Simulation summary

Q: What does PBEsol give for Cs3KAg2As2 [Pm]?
A: The cell volume V is 270.2 Å³ and the number of formula units Z is 1.

Q: What does r²SCAN+rVV10 give for Cu2InAlTe4 [I-4]?
A: The unit cell volume (16 atoms) is 454.9 Å³.

Q: What does r²SCAN+rVV10 give for Ca3Ag6Sn5 [Immm]?
A: The cell volume V (28 atoms) is 637.6 Å³.

Q: What does EAM (force field) give for ZrTiNi4 [Cmmm] (remark: doubtful: it relaxed to a cell whose proportions differ from the given one's by over 8%)?
A: The cell volume (12 atoms) is 160.1 Å³ and the volume per atom is 13.34 Å³.

Task: estimate the PBEsol result for Cd3TiRh4 [P4/mmm].
Answer: cell volume V 123.7 Å³ and number of atoms in the cell 8

Task: estimate the PBEsol result for Nb3Co4Ge4 [Immm].
Answer: unit cell volume (22 atoms) 298.5 Å³

Task: estimate the r²SCAN+U result for HgMnO3 [R-3c].
Answer: unit cell volume (hexagonal axes) 322.2 Å³, number of formula units Z 6 and volume per atom 10.74 Å³

Q: What does Stillinger-Weber (force field) give for Hg2Cd2Se3Te [Pm]?
A: The conventional cell volume is 234.9 Å³ and the number of formula units Z is 1.

Q: What does PET-OMat-S (machine-learned potential) give for Cu3AuSn2 [P-3m1]?
A: The unit cell volume (Z = 1) is 102.1 Å³ and the volume per atom is 17.02 Å³.

Q: What does Stillinger-Weber (force field) give for HgZnTe2 [Cm]?
A: The volume of the unit cell (16 atoms) is 494.6 Å³.

Task: estimate the r²SCAN result for antiperovskite Ca3PbO.
Answer: unit cell volume 113.1 Å³ and number of atoms in the cell 5

Q: What does r²SCAN give for IrNi6 [R-3m]?
A: The conventional cell volume (hexagonal axes) is 238.6 Å³ and the number of formula units Z is 3.

Q: What does r²SCAN+U give for Sr3Mn2PuO9 [P-3m1]?
A: The volume of the unit cell (15 atoms) is 190.8 Å³.

Q: What does LDA give for UIr3 [Pm-3m]?
A: The unit cell volume (4 atoms) is 63.09 Å³.

Task: estimate the r²SCAN result for HfW2RuO8 [Cmm2].
Answer: unit cell volume 273.9 Å³ and number of formula units Z 2

Task: estimate the PBEsol result for L21 TaFe2Al.
Answer: unit cell volume (Z = 4) 199.7 Å³

Q: What does r²SCAN give for β-HGaO2 [Pmn21]?
A: The unit cell volume is 63.05 Å³, the number of formula units Z is 2 and the volume per atom is 7.881 Å³.

Task: estimate the PBEsol result for Ti2Pt2SnSi [R3m].
Answer: unit cell volume (hexagonal axes) 324.5 Å³ and number of atoms in the cell 18

Task: estimate the r²SCAN result for PaMn2Ge2 [I4/mmm].
Answer: cell volume V 178.3 Å³, number of formula units Z 2 and volume per atom 17.83 Å³

Task: estimate the MACE-MPA-0 (machine-learned potential) result for Ag8Ni [I4/mmm].
Answer: volume of the unit cell (18 atoms) 310.2 Å³

Task: estimate the r²SCAN+U result for Co2MnWO6 [R3].
Answer: unit-cell volume (hexagonal axes) 328.8 Å³ and number of atoms in the cell 30

Q: What does PBEsol give for CrFe5Si2 [I4/mmm] (remark: doubtful)?
A: The unit-cell volume (16 atoms) is 166.5 Å³.

Q: What does PET-OMAD-S (machine-learned potential) give for Sr3Ca3As4P2 [P-62m]?
A: The unit-cell volume is 323.5 Å³, the number of formula units Z is 1 and the volume per atom is 26.96 Å³.

Task: estimate the r²SCAN result for Cu3AsSeS3 [Aem2].
Answer: conventional cell volume 604.3 Å³ and number of atoms in the cell 32

Q: What does r²SCAN give for NaLu2CuS4 [C2/m]?
A: The unit cell volume is 669.1 Å³ and the number of formula units Z is 4.

Q: What does r²SCAN give for Mn3Co4Si [Im-3m]?
A: The unit cell volume is 179.2 Å³ and the number of formula units Z is 2.

Q: What does r²SCAN give for Y2Au5P2 [P4/mmm]?
A: The unit-cell volume is 173.2 Å³ and the number of formula units Z is 1.

Task: estimate the optB86b-vdW result for SnPbGe2Te6 [P312].
Answer: unit-cell volume 323.2 Å³ and number of formula units Z 1

Task: estimate the SevenNet-0 (machine-learned potential) result for YbPd3Pt2 [Cmmm].
Answer: unit-cell volume 219.1 Å³ and number of atoms in the cell 12

Q: What does r²SCAN give for La2C2Bi [C2/c]?
A: The unit cell volume (Z = 4) is 500.2 Å³ and the volume per atom is 25.01 Å³.

Task: estimate the r²SCAN+rVV10 result for titanium(II) sulfide [P-6m2].
Answer: conventional cell volume (Z = 1) 29.52 Å³

Task: estimate the PBEsol result for InGa2AlAs4 [Pm].
Answer: conventional cell volume (8 atoms) 192.1 Å³ and volume per atom 24.01 Å³